Simulation summary

With r²SCAN, we obtain for Zr4Nb3C3N5 in No. 8 a total magnetization of 0.00 μB per formula unit.

With GGA-PBEsol, we obtain for KSr3Ge4 in Pmm2 a total magnetization of 0.00 μB per formula unit.

With r²SCAN, we obtain for Zr8Ru2N5 in No. 164 (remark: the magnetic order is undecided) a total magnetization of 0.32 μB per formula unit.

With r²SCAN, we obtain for CsRbSrSi4 in No. 146 a total magnetization of 0.00 μB per formula unit.

With r²SCAN+rVV10, we obtain for SrZn2As2 in No. 164 a total magnetization of 0.00 μB per formula unit.

Calculations on Fr3TiF6 in No. 71 with r²SCAN+U yield a total magnetization of 1.0 μB per formula unit.

Calculations on orthorhombic LaYO3 with r²SCAN+rVV10 yield a total magnetization of 0.00 μB per formula unit.

Calculations on Hf3Co2Ir in No. 65 with r²SCAN yield a total magnetization of 2.71 μB per formula unit.

Calculations on RbPd2F5 in Imma with r²SCAN yield a total magnetization of 0.00 μB per formula unit.

Calculations on rock-salt ErAs with GGA-PBE (remark: other calculations of this phase find no net moment) yield a total magnetization of 2.78 μB per formula unit.

With r²SCAN+rVV10, we obtain for CsHSO4 in No. 4 a total magnetization of 0.00 μB per formula unit.

Calculations on Sr2CoN2 in I4/mmm with r²SCAN yield a total magnetization of 0.00 μB per formula unit.

Calculations on HgSn11Se22 in No. 2 with r²SCAN+rVV10 yield a total magnetization of 0.00 μB per formula unit.

Calculations on Cs2NaAu3Bi2 in No. 160 with r²SCAN+rVV10 yield a total magnetization of 0.00 μB per formula unit.

Calculations on Mn2PtIn3 in No. 123 with r²SCAN (remark: another spin order may be lower) yield a total magnetization of 7.19 μB per formula unit.

Calculations on TiCN2 in No. 13 with r²SCAN yield a total magnetization of 0.00 μB per formula unit.